Compound; Symmetry; Method; Remark; Result
BaHgAsF; P4/nmm; r²SCAN; -; "unit-cell volume 187.3 Å³; number of formula units Z 2; volume per atom 23.41 Å³"
Mo3WN8; P-6m2; HSE; -; "unit cell volume 111.4 Å³; number of formula units Z 1"
KTiPBr; R3m; LDA; -; "volume of the unit cell (hexagonal axes) 270.0 Å³; number of atoms in the cell 12"
B2 TiRu; -; PET-MAD-S 1.6 (machine-learned potential); -; "unit-cell volume 29.03 Å³; number of atoms in the cell 2"
ZrRu2O6; P21/c; r²SCAN; -; "cell volume V (Z = 8) 788.4 Å³; volume per atom 10.95 Å³"
K2CrHCl4; P4/mmm; r2SCAN+U; -; "unit cell volume 197.1 Å³; number of formula units Z 1"
NdMnGe3; Cm; r²SCAN; -; "unit-cell volume 390.4 Å³; number of formula units Z 4; volume per atom 19.52 Å³"
ScAl3O6; Cm; GGA-PBEsol; -; "volume of the unit cell 192.8 Å³; number of atoms in the cell 20; volume per atom 9.638 Å³"
CePd2Al3In5; Cm; r²SCAN; -; "cell volume V 464.0 Å³; number of atoms in the cell 22"
CsEr2Cu3Se5; Cmcm; r²SCAN; -; "volume of the unit cell (Z = 4) 1029 Å³; volume per atom 23.38 Å³"
BaZn3Ge2; C2/m; r²SCAN; -; cell volume (24 atoms) 502.8 Å³
MgCd3TeSe3; P1; HSE; -; "unit cell volume 239.1 Å³; number of atoms in the cell 8"
BAlN2; Cm; GGA-PBEsol; -; "volume of the unit cell 129.6 Å³; number of atoms in the cell 16; volume per atom 8.101 Å³"
ScAu3Al2; P4/mmm; vdW-DF-C09; -; "unit cell volume 101.5 Å³; number of formula units Z 1"
MgZr2Sn; I4/mmm; r²SCAN; -; "cell volume V 173.4 Å³; number of atoms in the cell 8"
CoPd2Sb8; P-1; SevenNet-0 (machine-learned potential); doubtful: it relaxed to a cell whose proportions differ from the given one's by over 8%; "unit cell volume 261.8 Å³; number of atoms in the cell 11; volume per atom 23.80 Å³"
Nb5In2Te2; I4/mmm; GGA-PBEsol; -; "cell volume V (18 atoms) 379.3 Å³; volume per atom 21.07 Å³"
CsAlC2O6; R-3; GGA-PBEsol; -; "unit cell volume (hexagonal axes) 390.2 Å³; number of atoms in the cell 30"
manganese bismuth telluride; R-3m; r2SCAN+D3; D3 may have made this false; cell volume (hexagonal axes, Z = 3) 669.9 Å³
CsTaCl6; Pmn21; r²SCAN; -; unit cell volume (Z = 2) 540.0 Å³
Rh6CuNiAl4; I4/mmm; GGA-PBEsol; -; cell volume (24 atoms) 309.2 Å³
YMg9Ag3; C2/m; r²SCAN; -; conventional cell volume (Z = 2) 551.7 Å³
Y4PtNi3; I4/mmm; r²SCAN; -; unit cell volume (Z = 4) 630.2 Å³
SiGeN2O; P1; PET-OMat-S (machine-learned potential); -; unit cell volume (Z = 2) 125.6 Å³
CaHgF4; P4/mmm; r²SCAN; -; "conventional cell volume (6 atoms) 83.16 Å³; volume per atom 13.86 Å³"
Hf3Si3N8; Imm2; PET-MAD-S 1.6 (machine-learned potential); -; volume of the conventional unit cell (28 atoms) 311.2 Å³
BiSc3N2; P6_3/mmc; r²SCAN; -; "cell volume V 185.5 Å³; number of atoms in the cell 12"
NaCl-type barium oxide; -; GGA-PBEsol; -; unit cell volume (8 atoms) 167.4 Å³
NaCuFe2O4; P2_1; r²SCAN; -; "volume of the conventional unit cell 197.3 Å³; number of formula units Z 2; volume per atom 12.33 Å³"
MoWO6; P4mm; GGA-PBE; -; "cell volume 115.9 Å³; number of formula units Z 1"
Sc8Bi3SbS4; Fmm2; r²SCAN; -; "cell volume 1434 Å³; number of atoms in the cell 64"
RhTe8; R-3; r2SCAN+rVV10; -; "unit cell volume (hexagonal axes, Z = 3) 839.2 Å³; volume per atom 31.08 Å³"